Ca2Ir3AgSn4 in P-4m2 | r2SCAN meta-GGA | unscreened plasma frequency 3.96 eV | root-mean-square Fermi velocity 4.93 ×10⁵ m/s | λ × ρ0 16.1 ×10⁻¹⁶ Ω m² | ωp,min 2.83 eV | maximum Drude plasma frequency 4.41 eV | product of resistivity and electron mean free path along the most favourable axis 13.2 ×10⁻¹⁶ Ω m²
Sr3Ni2O5 in Immm, #71 | r²SCAN+U | K0 122 GPa